* rock-salt GaTe [Fm-3m]: optB88-vdW unit cell volume 208.9 Å³, number of formula units Z 4, volume per atom 26.11 Å³
* W6ZnSiSe6 [P-6]: PET-OMAD-S (machine-learned potential) unit cell volume (14 atoms) 257.4 Å³
* Ba2CaCo2O6 (barium calcium cobalt oxide) [R-3m, no. 166]: r²SCAN+U conventional cell volume (hexagonal axes) 549.8 Å³, number of formula units Z 3
* RhCu3Zn6 intermetallic [P21/m, no. 11]: r²SCAN volume of the conventional unit cell 258.4 Å³, number of formula units Z 2
* RhSn3 intermetallic [Cmce, no. 64]: r²SCAN cell volume V (Z = 8) 700.5 Å³
* TiTaMoAl [Cmm2]: GGA-PBEsol unit cell volume 128.4 Å³, number of formula units Z 2
* WP4 (tungsten phosphide) [C2/c, no. 15]: r²SCAN unit-cell volume 325.2 Å³, number of formula units Z 4
* YSc4AlN6 (yttrium scandium aluminum nitride) [P-3m1, no. 164]: PET-OMAD-S (machine-learned potential) volume of the conventional unit cell (Z = 1) 134.1 Å³
* HoNiZnSi2 (holmium nickel zinc silicide) [P4/nmm, no. 129]: r²SCAN volume of the conventional unit cell (Z = 2) 155.4 Å³
* Ag3VSe4 (silver vanadium selenide) [P-43m, no. 215]: r²SCAN+rVV10 cell volume V 225.4 Å³, number of formula units Z 1, volume per atom 28.18 Å³
* SrNiTeO6 [P312]: r²SCAN+U unit cell volume 118.8 Å³, number of atoms in the cell 9
* Eu4O3Cl2 [P-3m1, no. 164]: GGA-PBE volume of the unit cell 396.7 Å³, number of atoms in the cell 18